Calculated properties

- Zr6FeCu in I4/mmm, tetragonal: r2SCAN resistivity times mean free path along worst axis 26.9 ×10⁻¹⁶ Ω m²